First-principles data

Ge₃P₄ [#215] / PBEsol+D3 / conventional cell volume: 136.2 Å³ / number of formula units Z: 1 / volume per atom: 19.45 Å³
HfS₂ [#14] / r2SCAN meta-GGA / conventional cell volume (12 atoms): 242.7 Å³